Simulation summary

[GGA-PBEsol] Ti2WAl5 (space group Pmm2, orthorhombic): conventional cell volume (8 atoms) = 123.1 Å³
[DFT-LDA] Ta3W2Ti (space group P3m1, trigonal): unit cell volume = 97.12 Å³, number of atoms in the cell = 6
[r²SCAN] TiSiC2 (space group P-4m2): unit cell volume (4 atoms) = 47.01 Å³
[GGA-PBEsol] Be8SeO7 (space group P3m1, trigonal): conventional cell volume (Z = 1) = 127.8 Å³, volume per atom = 7.985 Å³
[r²SCAN] Ca6Cu22In (space group Fm-3m): unit cell volume (Z = 4) = 1835 Å³, volume per atom = 15.82 Å³
[r²SCAN] RhAuSn2 (space group C2/m, monoclinic): conventional cell volume = 493.2 Å³, number of atoms in the cell = 24, volume per atom = 20.55 Å³
[MACE-MPA-0 (machine-learned potential)] Sc3InAl2N6 (space group Cm, monoclinic): cell volume V = 258.0 Å³, number of formula units Z = 2, volume per atom = 10.75 Å³
[GGA-PBEsol] In2Ga3N5 (space group R3m, rhombohedral): unit cell volume (hexagonal axes) = 389.4 Å³, number of formula units Z = 3
[PET-MAD-S 1.6 (machine-learned potential)] ScCu2N2Cl (space group P-6m2): volume of the unit cell = 76.61 Å³, number of atoms in the cell = 6
[PBEsol+U] CuAgGaAlO4 (space group I-4, tetragonal): unit-cell volume (Z = 2) = 192.9 Å³
[r²SCAN] In2Al4N3As3 (space group Cm): conventional cell volume = 418.9 Å³, number of atoms in the cell = 24
[r²SCAN] LaScTiIr2 (space group I-4m2, tetragonal): cell volume = 209.8 Å³, number of atoms in the cell = 10
[r²SCAN] Pd5Ag2Cu2Sn3 (space group Imm2): volume of the conventional unit cell (24 atoms) = 391.2 Å³
[r²SCAN+rVV10] Cs3Re2NCl10 (space group I4/mmm): conventional cell volume = 945.0 Å³, number of atoms in the cell = 32
[r²SCAN+rVV10] MgMnCrSe3 (space group Cm): conventional cell volume (12 atoms) = 237.2 Å³
[GGA-PBEsol] cadmium metasilicate (space group R-3, rhombohedral): volume of the unit cell (hexagonal axes) = 310.5 Å³, number of atoms in the cell = 30
[r²SCAN] MgAg2Sc (space group Fm-3m, cubic): cell volume V (16 atoms) = 302.4 Å³
[GGA-PBEsol] InAl4PAs4 (space group R3m, rhombohedral): conventional cell volume (hexagonal axes) = 701.6 Å³, number of formula units Z = 3, volume per atom = 23.39 Å³
[r²SCAN] sinoite (disilicon dinitride oxide): cell volume V (Z = 4) = 237.5 Å³
[r²SCAN+rVV10] Cs3Lu2Sc7Te12 (space group C2/m, monoclinic): unit-cell volume (Z = 2) = 1481 Å³
[r²SCAN+rVV10] NbTeCl (space group R3m): volume of the conventional unit cell (hexagonal axes, Z = 3) = 212.8 Å³, volume per atom = 23.64 Å³
[r²SCAN] Pd3Cu (space group Pmm2, orthorhombic): unit cell volume (Z = 1) = 56.89 Å³
[r²SCAN+SOC] Cu2ZnI2Cl2 (space group Cmm2): cell volume = 370.0 Å³, number of atoms in the cell = 14, volume per atom = 26.43 Å³
[r²SCAN] Ba2Co2O5 (space group Cc, monoclinic): volume of the unit cell = 526.0 Å³, number of atoms in the cell = 36